B2 CsCl was studied in PBE0, where its incompressibility equals 16 GPa. In experiments on CsCl (Pm-3m), the bulk modulus is 17.1 GPa (isothermal, static compression).

monoclinic As$_2$S$_3$ (010) deposited on trigonal Ge$_2$Sb$_2$Te$_5$ (0001) was studied in r2SCAN+rVV10 with HSE06 band edges, where its valence band offset (As$_2$S$_3$ relative to Ge$_2$Sb$_2$Te$_5$) equals -1.41 eV and its conduction band offset (As$_2$S$_3$ relative to Ge$_2$Sb$_2$Te$_5$) equals 0.97 eV.

Within PET-OMat-S (machine-learned potential), Ta$_2$Nb$_2$Ni$_5$ [Immm] is found to have an incompressibility of 193 GPa.

Al$_4$(P$_2$S$_6$)$_3$ [C2] was studied in r2SCAN+rVV10, where its r.m.s. amplitude of vibration of aluminum parallel to the a axis at 298 K equals 0.092 Å, its square root of the b-axis mean-square displacement of Al at 298 K equals 0.094 Å, its u$_{rms}$ of Al along c at 298 K equals 0.119 Å, its r.m.s. amplitude of vibration of phosphorus parallel to the a axis at 298 K equals 0.082 Å, its square root of the b-axis mean-square displacement of P at 298 K equals 0.084 Å and its u$_{rms}$ of P along c at 298 K equals 0.105 Å.